At the r²SCAN+rVV10 level, Hg7Cd8MoSe8S8 (P1) shows a shear modulus of 11 GPa and an E-modulus of 31 GPa.
At the r²SCAN level, tetragonal Sc2 Si1 (P4/nmm, #129) shows a shear modulus of 59.5 GPa, an E-modulus of 145 GPa, a ν of 0.22, a crystal density of 3.22 g/cm^3, an incompressibility K of 83.6 GPa and an elastic anisotropy index Aᵁ of 0.39.
At the r²SCAN level, rhombohedral Ni1 O56 Si8 V15 (R3, #146) shows a shear modulus of 49 GPa and an E-modulus of 118 GPa.
According to r²SCAN+U, orthorhombic Fe3 La1 O7 Sr1 (Cmm2, #35) has a shear modulus of 36 GPa and an E-modulus of 96 GPa.
According to r²SCAN, Y2CTe (R-3m) has a shear modulus of 60 GPa and an E-modulus of 148 GPa.
At the r²SCAN+rVV10 level, monoclinic C$_{4}$H$_{4}$ILiO$_{5}$ (P2$_{1}$/c, #14) shows a shear modulus of 6.6 GPa, an E-modulus of 17.7 GPa, a ν of 0.34, a crystal density of 2.44 g/cm^3, an incompressibility K of 16.6 GPa and an elastic anisotropy index Aᵁ of 9.3.
At the r²SCAN+rVV10 level, monoclinic Sb1 Te2 (C2/m, #12) shows a shear modulus of 8 GPa and an E-modulus of 20 GPa.
At the r²SCAN+D4 level, Ge3Te4 (R-3m) shows a shear modulus of 8 GPa and an E-modulus of 22 GPa.
According to r²SCAN, Ti4IrB3C2 (P-3m1) has a shear modulus of 177 GPa and an E-modulus of 431 GPa.
At the r²SCAN level, tetragonal As4 Pt4 Ti3 (I$\bar{4}$2m, #121) shows a shear modulus of 44.1 GPa, an E-modulus of 120 GPa, a ν of 0.36, a crystal density of 9.77 g/cm^3, an incompressibility K of 141 GPa and an elastic anisotropy index Aᵁ of 0.82.
At the r²SCAN+rVV10 level, trigonal In2 Se4 V1 (P$\bar{3}$m1, #164) shows a shear modulus of 17 GPa and an E-modulus of 45 GPa.
At the r²SCAN level, monoclinic Bi1 Gd1 O3 (Cm, #8) shows a shear modulus of 28.2 GPa, an E-modulus of 73.3 GPa, a ν of 0.30, a crystal density of 7.96 g/cm^3, an incompressibility K of 59.6 GPa and an elastic anisotropy index Aᵁ of 0.39.
At the r²SCAN level, Mg3Rh4Zn (R-3m) shows a shear modulus of 69.6 GPa, an E-modulus of 179 GPa, a ν of 0.29, a crystal density of 7.97 g/cm^3, an incompressibility K of 142 GPa and an elastic anisotropy index Aᵁ of 0.37.
According to r²SCAN, monoclinic B1 Ba1 F3 O1 (P2$_{1}$/c, #14) has a shear modulus of 32 GPa and an E-modulus of 79 GPa.
According to r²SCAN, NiCuBi (P4/nmm) has a shear modulus of 34.6 GPa, an E-modulus of 92.4 GPa, a ν of 0.33, a crystal density of 11 g/cm^3, an incompressibility K of 92.8 GPa and an elastic anisotropy index Aᵁ of 0.31.
According to r²SCAN, tetragonal Ni4 Pt1 V5 (P4/mmm, #123) has a shear modulus of 96.5 GPa, an E-modulus of 250 GPa, a ν of 0.30, a crystal density of 9.26 g/cm^3, an incompressibility K of 206 GPa and an elastic anisotropy index Aᵁ of 1.6.